DFT results

Al3Ti2, slab model of the (100) surface, about 8 Å thick ({110} on the underlying cubic axes), with Ge for the outermost Al
functional: HSE06
theoretical bandgap: 0.00 eV

ZnOHF in Pnma
functional: r2SCAN
theoretical bandgap: 3.37 eV
expt.: ZnOHF (Pna21): optical gap 3.6 eV (298 K, direct transition assumed, UV-Vis Tauc plot)

Y3O in R-3c
functional: HSE06
theoretical bandgap: 0.00 eV

CuNa2KH4 in I-4
functional: HSE06
theoretical bandgap: 2.56 eV

TiV3(PO4)6 in R3
functional: HSE06
theoretical bandgap: 2.07 eV

Rb3BiAs2O8 in P-3m1
functional: r2SCAN
theoretical bandgap: 3.18 eV

C10H8O2 in P-1
functional: HSE06
theoretical bandgap: 4.89 eV

Rb2BeH4 in Pnma
functional: HSE06
theoretical bandgap: 5.78 eV

In5NP3Sb in Cm
functional: optB88-vdW
theoretical bandgap: 0.00 eV

RuTi3O8 in Immm
functional: GW (G0W0@HSE06)
theoretical bandgap: 1.58 eV

Np2MnCs2S6 in C2/m
functional: HSE06
theoretical bandgap: 2.19 eV

BPBr6 in Pnma
functional: HSE06
theoretical bandgap: 3.92 eV

SbTeSe4 in C2/c, +1.5% biaxial strain in the (001) plane
functional: rev-vdW-DF2
theoretical bandgap: 0.00 eV

C10H6F6N2O2 in P-1, at 6 GPa
functional: revM11
theoretical bandgap: 8.82 eV

SnKRbO3 in C2/c
functional: r2SCAN
theoretical bandgap: 2.81 eV

Zn3Ag6Ba2 in P-62m
functional: r2SCAN
theoretical bandgap: 0.00 eV